Simulation summary

C12H4Br4O2 [P21/c], at 4 GPa / r²SCAN+D3(BJ) / distance from C to its farthest first-shell neighbor: 1.460 angstrom / volume change: -15.06 %